Calculated properties

compound	space group	method	remark	result
TaPtNi2Si4	Pm	PET-OMat-S (machine-learned potential)	-	cell volume V (Z = 1) 114.7 Å³; volume per atom 14.34 Å³
Gd<sub>2</sub>Au<sub>2</sub>In	P4/mbm, #127	PBEsol	-	conventional cell volume (Z = 2) 232.5 Å³
Ga3InO6	Cm	GFN1-xTB (tight binding)	-	conventional cell volume 237.1 Å³; number of atoms in the cell 20; volume per atom 11.85 Å³
CaMnPH	P6<sub>3</sub>mc, #186	PBEsol	not the ground state	cell volume 127.0 Å³; number of atoms in the cell 8
TiVRe	Imma, #74	PET-OMAD-S (machine-learned potential)	-	unit-cell volume (12 atoms) 181.0 Å³; volume per atom 15.08 Å³
IrSn<sub>2</sub>	Fm-3m, #225	rSCAN	-	unit cell volume 257.5 Å³; number of atoms in the cell 12
PbCl<sub>2</sub>	P3, #143	r2SCAN+rVV10	-	conventional cell volume 573.3 Å³; number of formula units Z 7
TlSc3N	No. 221	MACE-MPA-0 (machine-learned potential)	-	unit-cell volume (Z = 1) 90.34 Å³
Pr<sub>3</sub>Ni<sub>4</sub>Ge<sub>4</sub>	Immm, #71	r2SCAN	-	unit cell volume (22 atoms) 413.8 Å³
HfZr<sub>2</sub>Ru<sub>3</sub>Co<sub>3</sub>Al<sub>3</sub>	Imm2, #44	r2SCAN	-	unit cell volume (24 atoms) 346.6 Å³
BaZnGe<sub>3</sub>	I4mm, #107	MS-PBEl	-	conventional cell volume (10 atoms) 226.1 Å³
NaCaNi<sub>4</sub>As<sub>4</sub>	P4/mmm, #123	r2SCAN+rVV10	-	unit cell volume 160.1 Å³; number of formula units Z 1; volume per atom 16.01 Å³